First-principles data

We ran r2SCAN+rVV10 on Na3NpCl6 in R-3 and found that its formation energy per atom is -2.24 eV atom⁻¹.